Calculated properties

Crystal; Symmetry; System; Functional; Result
scandium palladium silicide ScPd2Si3; C2/m; -; DFT (r2SCAN); "plasma frequency 3.83 eV; rms Fermi velocity 4.54 ×10⁵ m/s; resistivity times mean free path 16.4 ×10⁻¹⁶ Ω m²; lowest plasma frequency 2.74 eV; highest plasma frequency 4.35 eV; resistivity times mean free path along best axis 13.0 ×10⁻¹⁶ Ω m²"
intermetallic La2Ir4ZnSn3; P-4m2; -; DFT (r2SCAN); energy of formation -0.63 eV/atom
lanthanum nickel silicide LaNi4Si; Cmmm; (010) face, outermost layer Ni, subsurface 2 Ni and, on the other side, outermost layer LaSi, subsurface Ni; DFT (r2SCAN); "mean surface energy 1.71 J/m²; mean tensile surface stress averaged over directions 1.5 N/m"
PbSnTe2; R3m; -; r2SCAN+rVV10; specific heat at 300 K 0.171 J/(g K)